Compound  Space group  Functional  N(EF) [per eV per atom]
HfNb5C6  C2/m  r2SCAN meta-GGA  0.33